Sc2Ba2Ge2O in I4/mmm / r²SCAN+rVV10 / C11 120 GPa / C12 45.8 GPa / C13 14.5 GPa / C33 57.9 GPa / C44 21.5 GPa / C66 78.3 GPa
Y6Te3SeS2 in C2/m / r²SCAN+rVV10 / heat of formation -1.90 eV/atom
C4H10N2S in P21/c / r²SCAN+rVV10 shifted to the HSE06 gap / optical absorption edge at 1 μm⁻¹ (direct transitions only) 5.12 eV / calculated optical absorption onset relative to Eg 0.08 eV / optical absorption edge at 10 μm⁻¹ (direct transitions only) 5.30 eV / direct absorption coefficient at 589 nm 0.00 per μm / theoretical maximum power conversion efficiency of a 0.5 μm thick solar cell from direct absorption 0.0 %
film of Ti (10-10) (P63/mmc) on RuB2 (001) (Pmmn) / r²SCAN+rVV10 / interfacial work of separation 6.57 J m⁻² / minimum interfacial distance 2.32 angstrom / work function of Ti minus that of RuB2 0.272 eV
VTaN2 in P31m / PBEsol / heat of formation -1.24 eV/atom
Sn3Ir2Sc3 in P-62m, 193Ir Mössbauer resonance / r2SCAN / Ir isomer shift δ (vs. Ir metal) 0.78 mm/s
Ag2InAlSe4 in I-4, holes / r²SCAN+SOC (remark: The undoped crystal's own electrons and holes change the coefficient by 10 μV/K or more up to 10¹⁸ per cm³ at 900 K, and the second set's often at heavier doping and lower temperature too. Those values hang on the gap, and on giving electrons and holes the same relaxation time. r2SCAN usually makes a gap too narrow. HSE06 gives these bands a gap of 1.57 eV) / maximum power factor divided by relaxation time at 300 K with a Seebeck coefficient magnitude of at least 100 μV/K 15 ×10¹⁰ W/(m K² s)
Rh2MoTi3 in P4/mmm / r2SCAN / heat of formation -0.65 eV/atom
B3Se2S in C2/m / HSE06 / average volume per atom 17.7 Å³/atom
rocksalt gallium nitride in Fm-3m, -1% uniaxial deformation along [001] / PBEsol / minimum optical phonon frequency ω_min at the Γ point (imaginary modes negative) 219.2 cm-1 / direction-averaged lattice contribution to the thermal conductivity at 300 K 9.591 W/m-K / lattice thermal conductivity κ⊥ (normal to c) at 300 K 9.350 W/m-K / lattice thermal conductivity κL along c at 300 K 10.07 W/m-K / direction-averaged lattice contribution to the thermal conductivity at 300 K with every element isotopically pure 9.646 W/m-K; vs experiment: GaN (P63mc): thermal conductivity 2 W/(cm K), or 200 W/(m K) (single crystal, 1e+18 carriers per cm³, in the basal plane, 298 K, n-type, laser flash); unstrained GaN (P63mc): thermal conductivity 2.3 W/(cm K), or 230 W/(m K) (bulk), thermal conductivity 200 W/(m K) (along c)
Sn3MnTi5 in P63/mcm / r2SCAN / heat of formation -0.33 eV/atom
CaMg2Bi2 in P-3m1, (10-11) surface / r2SCAN / VBM depth below vacuum 3.95 eV
AuSb4 in P21/c / r²SCAN+rVV10 / Au 5d orbital occupancy per atom 9.6 / DOS-weighted average of E − EF over occupied Au 5d states -5.19 eV / Sb 5s orbital occupancy per atom 1.8 / DOS-weighted average of E − EF over occupied Sb 5s states -9.46 eV / Sb 5p orbital occupancy per atom 3.2 / DOS-weighted average of E − EF over occupied Sb 5p states -3.44 eV
Ca2NiAuIn4 in Amm2 / PBEsol / minimum optical phonon frequency ω_min at the Γ point (imaginary modes negative) 68.66 cm-1
ordered VS0.5SeTe0.5 in P3m1 / LDA (remark: doubtful) / average volume per atom 19.0 Å³/atom
TaTiS4(001) surface in P2/m / r²SCAN+rVV10 / work function 5.47 eV
brownmillerite In2Sr2O5 in Ima2 / r2SCAN / spontaneous polarisation 35.6 μC cm⁻² / switching energy barrier ΔE (upper limit) 52.7 meV per atom / polar double-well depth (upper bound) 52.7 meV per atom / upper limit of the intrinsic coercive field 23.6 MV/cm / excess energy of the non-polar reference phase over the polar crystal 52.7 meV per atom
CrCaP2O7 in P-1 / r²SCAN+SOC / magnetic anisotropy energy density 0.50 MJ/m³ / MCA energy 0.42 meV per magnetic atom / anisotropy field Ba 3.6 T / dimensionless magnetic hardness (κ) 2.26 / upper limit of the energy product 24 kJ/m³ / spin-only magnetisation 0.35 T
Al3Pd2Sr4 in C2/m / r2SCAN / average QTAIM charge of Sr 1.13 e / average QTAIM charge of Pd -2.34 e / average QTAIM charge of Al 0.05 e
Zr2Al3 in Cmcm / PET-MAD-S 1.6 (machine-learned potential) / incompressibility 105 GPa
Fe3ScSi2 in P6/mmm / r2SCAN / average QTAIM charge of Sc 1.62 e / average QTAIM charge of Fe -0.22 e / average QTAIM charge of Si -0.48 e
Li8TaNb7O24 in R3, Ga on Nb's site / the study of a defect (r²SCAN, along one configuration coordinate) / full width at half height of the defect luminescence band at 300 K 0.86 eV / Huang-Rhys factor of the defect 16.3
IrCuSrO6 in C2 / r2SCAN / incompressibility 87 GPa
Ga2KCl7 in Pna21 / r²SCAN+rVV10 / average on-site force constant of K 20 N/m / average on-site force constant of Ga 240 N/m / average on-site force constant of Cl 94 N/m